1. cubic BaCl2, mobile electrons: HSE06 + SOC 900 K Seebeck coefficient when doped to 1e+18 carriers per cubic centimeter -731 uV/K, 900 K Seebeck coefficient when doped to 1e+19 carriers per cubic centimeter -533 uV/K, 900 K Seebeck coefficient when doped to 1e+20 carriers per cubic centimeter -337 uV/K, 900 K Seebeck coefficient when doped to 1e+21 carriers per cubic centimeter -156 uV/K